DFT results

When tetragonal Fr2RbH3 (space group #139) is calculated with PBEsol (remark: without LO-TO splitting), the highest optical phonon frequency at Γ is 629 1/cm.

We ran rVV10 on Fe2MnGa (space group Fm-3m) and found that its average volume per atom is 12 A^3/atom.

We ran HISS on the (100) tetragonal LaAu2GaSi surface (space group #129) (film 8.7 angstroms in thickness) and found that its vacuum work function is 4.3 eV.

When monoclinic V3GaO8 (space group #8) (under uniaxial strain of -1.2% in the [010] direction) is calculated with r²SCAN+D3(BJ), the average volume per atom is 11 A^3/atom.